Computed values

NaLiCdSnTe4 [I-4, tetragonal] | vdW-DF-cx | c33: 21.30 GPa | c44: 7.59 GPa | frequency of the highest optical mode at Γ in the computed cell: 338.3 cm-1 | Hill-averaged Poisson ratio: 0.394 | longitudinal wave velocity of the polycrystalline aggregate: 2.592 km/s | polycrystalline shear wave velocity: 1.086 km/s
Ba2BiGaO6 [Fm-3m, cubic] | r2SCAN | CIELAB lightness L*: 46 | CIE a*: 0.00 | b* value: 0.00 | CIELAB chroma C*: 0.00
Hf9Os4B [P63/mmc], compare: mixture | BEEF-vdW | BEEF-vdW formation energy: -0.394 eV/atom | BEEF-vdW ensemble standard deviation of the formation energy: 0.028 eV/atom | ensemble spread of the energy of decomposition into competing phases: 46 meV per atom | share of ensemble functionals that energetically favor it over the mixture of competing phases: 1 %
Y3NiGa5 [P-62m, hexagonal] | r2SCAN | unscreened Drude plasma frequency ħω_p: 2.69 eV | smallest principal Drude plasma energy ħω_p: 2.51 eV | lowest bulk plasmon energy: 14.33 eV | total solar absorptance of an opaque surface: 45 % | visible light transmittance of a 10 nm film: 22 % | hyperbolic bandwidth: 0.00 eV